| compound | symmetry | method | result |
|---|---|---|---|
| FePPdSr | P4/nmm | r2SCAN | E above hull 187 meV/atom; energy of cohesion 4.14 eV/atom; N(E_F) 0.33 per eV per atom; band-structure Sommerfeld coefficient γ_band 3.16 mJ/(mol K²); ρ 5.91 g/cm3 |
| AsS₃Te₄Y₈ | R-3m | r2SCAN+rVV10 | E above hull 32 meV/atom; energy of cohesion 5.47 eV/atom; N(E_F) 0.27 per eV per atom; band-structure Sommerfeld coefficient γ_band 10.2 mJ/(mol K²); ρ 5.72 g/cm3; formation energy with SOC -1.896 eV/atom |
| Pt₂Zn | P2/m | r2SCAN | E above hull 0.0 meV/atom; energy of cohesion 4.73 eV/atom; N(E_F) 0.48 per eV per atom; band-structure Sommerfeld coefficient γ_band 3.36 mJ/(mol K²); ρ 17.31 g/cm3; formation energy with SOC -0.427 eV/atom |
| CuPd₄Sn₂Y | R-3m | r2SCAN | E above hull 59 meV/atom; energy of cohesion 4.46 eV/atom; N(E_F) 0.43 per eV per atom; band-structure Sommerfeld coefficient γ_band 8.00 mJ/(mol K²); ρ 9.62 g/cm3; formation energy with SOC -0.590 eV/atom |
| Ca₅PuS₆ | C2/m | r2SCAN | E above hull 43 meV/atom; energy of cohesion 4.99 eV/atom; N(E_F) 0.39 per eV per atom; band-structure Sommerfeld coefficient γ_band 11.0 mJ/(mol K²); ρ 3.79 g/cm3; formation energy with SOC -2.356 eV/atom |
| TlYb₂ | Pnma | r2SCAN | E above hull 0.0 meV/atom; energy of cohesion 2.48 eV/atom; N(E_F) 1.45 per eV per atom; band-structure Sommerfeld coefficient γ_band 10.23 mJ/(mol K²); ρ 10.37 g/cm3; formation energy with SOC -0.493 eV/atom |
| LaMgAg | P-6m2 | r2SCAN | E above hull 78 meV/atom; energy of cohesion 3.03 eV/atom; N(E_F) 0.60 per eV per atom; band-structure Sommerfeld coefficient γ_band 4.26 mJ/(mol K²); ρ 5.80 g/cm3 |
| Ba₃MgSr₂ | Cmmm | r2SCAN | E above hull 43 meV/atom; energy of cohesion 1.90 eV/atom; N(E_F) 0.91 per eV per atom; band-structure Sommerfeld coefficient γ_band 12.84 mJ/(mol K²); ρ 3.09 g/cm3 |
| AlLiMoOs | F-43m | r2SCAN | E above hull 0.0 meV/atom; energy of cohesion 5.07 eV/atom; N(E_F) 0.07 per eV per atom; band-structure Sommerfeld coefficient γ_band 0.68 mJ/(mol K²); ρ 9.66 g/cm3; formation energy with SOC -0.333 eV/atom |
| Cu₂La | I4₁/amd | r2SCAN | E above hull 11 meV/atom; energy of cohesion 4.09 eV/atom; N(E_F) 0.61 per eV per atom; band-structure Sommerfeld coefficient γ_band 4.32 mJ/(mol K²); ρ 7.06 g/cm3 |
| AlSb₂Zn | I-42d | r2SCAN+rVV10 | E above hull 108 meV/atom; energy of cohesion 2.79 eV/atom; N(E_F) 0.59 per eV per atom; band-structure Sommerfeld coefficient γ_band 5.52 mJ/(mol K²); ρ 4.93 g/cm3; formation energy with SOC -0.049 eV/atom |
| Cu3Au2Zn8 | Cmmm | r2SCAN | E above hull 80 meV/atom; energy of cohesion 2.41 eV/atom; N(E_F) 0.29 per eV per atom; band-structure Sommerfeld coefficient γ_band 8.8 mJ/(mol K²); ρ 9.09 g/cm3; formation energy with SOC -0.084 eV/atom |
| Ga₂Ir₂La₃ | Pbcm | r2SCAN | E above hull 0.0 meV/atom; energy of cohesion 5.36 eV/atom; N(E_F) 0.51 per eV per atom; band-structure Sommerfeld coefficient γ_band 8.33 mJ/(mol K²); ρ 9.47 g/cm3; formation energy with SOC -0.818 eV/atom |
| NbPd₁₂Zn₃ | P4/mmm | r2SCAN | E above hull 49 meV/atom; energy of cohesion 4.13 eV/atom; N(E_F) 0.88 per eV per atom; band-structure Sommerfeld coefficient γ_band 33.1 mJ/(mol K²); ρ 11.03 g/cm3 |
| InNi₂Te | Pbcm | r2SCAN | E above hull 56 meV/atom; energy of cohesion 3.68 eV/atom; N(E_F) 0.60 per eV per atom; band-structure Sommerfeld coefficient γ_band 5.72 mJ/(mol K²); ρ 8.58 g/cm3; formation energy with SOC -0.179 eV/atom |
| Ba4PbTeBr2 | P2/m | r2SCAN+rVV10 | E above hull 53 meV/atom; energy of cohesion 3.90 eV/atom; N(E_F) 0.22 per eV per atom; band-structure Sommerfeld coefficient γ_band 4.08 mJ/(mol K²); ρ 5.22 g/cm3; formation energy with SOC -1.724 eV/atom |